DFT-r2SCAN run on NaGe3P3 (Pmc2_1) finished: largest longitudinal e = 0.35 C/m², largest longitudinal d = 9.7 pC/N, largest shear d = 14.3 pC/N, size of hydrostatic d = 1.3 pC/N, largest longitudinal g = 95.9 mV m/N, largest thickness coupling k2 = 2.3 %
DFT-r2SCAN run on La2Ag2O2TeS (P4mm) finished: largest longitudinal e = 0.27 C/m², largest longitudinal d = 3.8 pC/N, largest shear d = 8.9 pC/N, size of hydrostatic d = 1.5 pC/N, largest longitudinal g = 19.9 mV m/N, largest thickness coupling k2 = 0.3 %